Computed values

Sr$_{2}$Ir$_{4}$ZnGa$_{3}$ [P$\bar{4}$m2] was studied in DFT (r2SCAN), where its field gradient Vzz (Sr) equals -0.24 ×10²¹ V/m², its quadrupole coupling size (Sr) equals 1.74 MHz, its highest NQR line (Sr) equals 0.290 MHz, its field gradient Vzz (Zn) equals 0.29 ×10²¹ V/m² and its field gradient's asymmetry (Zn) equals 0.00. Within PET-OMat-S (machine-learned potential), ScAuPtZn [F$\bar{4}$3m] is found to have a formation energy of -0.76 eV per atom.